DFT results

formula & symmetry & theory & ω_max [1/cm] & highest LO phonon frequency at Γ [1/cm] & mean phonon frequency [1/cm] & Debye temperature from the first moment of the phonon density of states [K] & width of the widest forbidden frequency range between phonon bands [1/cm] & zero-point energy correction [meV atom⁻¹] \\
\hline
monoclinic BaMnSiSe4 & P21/m, no. 11 & r²SCAN+rVV10 & 476 & 476 & 157 & 301 & 119 & 29.2 \\